First-principles data

[DFT-LDA] monoclinic FeV2TeSe5 (space group Cm) (remark: doubtful: it includes the strain energy of another functional's geometry): E_form = -0.40 eV/atom
[r2SCAN meta-GGA] ScPd2In2 (space group R-3m): E_form = -0.66 eV/atom
[revPBE+D3] tetradymite-type Sb2Te2Se (space group R-3m): E_form = -0.19 eV/atom
[r2SCAN meta-GGA] La11Au4In9 (space group Cmmm): E_form = -0.76 eV/atom
[r2SCAN meta-GGA] monoclinic Li3Bi7S12 (space group C2/m): E_form = -0.66 eV/atom
[r2SCAN meta-GGA] monoclinic Sc6SnAs2S3 (space group C2/m): E_form = -1.67 eV/atom
[DFT (PBEsol)] tetragonal Ti4IrZn (space group P4/mmm): E_form = -0.44 eV/atom
[TM] cubic Cu3TaSe4 (space group P-43m): E_form = -0.20 eV/atom
[r2SCAN meta-GGA] hexagonal Sr2NiCuSb2 (space group P-6m2): E_form = -0.78 eV/atom
[r2SCAN+rVV10] hexagonal NaRhO2 (space group P6_3/mmc): E_form = -1.36 eV/atom
[TM] orthorhombic TaSi3C4 (space group Amm2) (remark: doubtful: it includes the strain energy of another functional's geometry): E_form = 0.00 eV/atom
[optB86b-vdW] monoclinic Mg2Si2PSb3 (space group C2): E_form = -0.11 eV/atom
[r2SCAN+rVV10] rhombohedral ordered In0.5Ga0.5I (space group R-3m): E_form = -0.36 eV/atom
[r2SCAN+rVV10] KAg2IrBr8 (space group P-1): E_form = -0.59 eV/atom
[r2SCAN meta-GGA] tetragonal Rb2ZnCl2Br2 (space group I4/mmm): E_form = -1.79 eV/atom
[HSE06 hybrid DFT] tetragonal SrCa2Zn3 (space group P4/mmm): E_form = -0.16 eV/atom
[r2SCAN meta-GGA] orthorhombic Sr3MgIn2 (space group Cmmm): E_form = -0.39 eV/atom
[MACE-MPA-0 (machine-learned potential)] tetragonal Ga7PBi6 (space group I-4m2): E_form = -0.02 eV/atom
[r2SCAN+rVV10] triclinic C13H15NO6 (space group P-1): E_form = -0.43 eV/atom
[r2SCAN+U] CaMn16O32 (space group Pm): E_form = -1.92 eV/atom
[r2SCAN+rVV10] CsKWS4 (space group P21/m): E_form = -1.18 eV/atom
[DFT-LDA] trigonal CaCu2AsSb (space group P3m1) (remark: doubtful: it includes the strain energy of another functional's geometry): E_form = -0.37 eV/atom
[OFR2] hexagonal ordered AlSb0.5As0.5 (space group P-6m2), 1/1 superlattice: E_form = -0.11 eV/atom
[r2SCAN meta-GGA] tetragonal NiS (space group P4_2/mnm): E_form = -0.46 eV/atom [experiment: NiS (α): formation enthalpy = -82 kJ/mol, or -0.425 eV/atom]
[r2SCAN+rVV10] In0.378Al0.622Sb (space group F-43m), random alloy: E_form = -0.22 eV/atom
[r2SCAN meta-GGA] hexagonal ErMgPd (space group P-62m): E_form = -0.71 eV/atom
[BLYP] rhombohedral LaAlO3: E_form = -3.40 eV/atom [experiment: formation enthalpy = -1801.6 kJ/mol (perovskite, 298 K)]
[r2SCAN meta-GGA] monoclinic ZrPd2RuSi4 (space group Pm): E_form = -0.50 eV/atom
[r2SCAN meta-GGA] tetragonal Ca3MgSn12 (space group P4/mmm): E_form = -0.24 eV/atom
[r2SCAN meta-GGA] orthorhombic Pd2RhSe2 (space group Ibam): E_form = -0.31 eV/atom
[AM05] monoclinic Ni2MnCu (space group C2/c) (remark: not the ground state; doubtful: it includes the strain energy of another functional's geometry): E_form = 0.09 eV/atom
[r2SCAN meta-GGA] orthorhombic Sr2AgF6 (space group Cmce): E_form = -3.28 eV/atom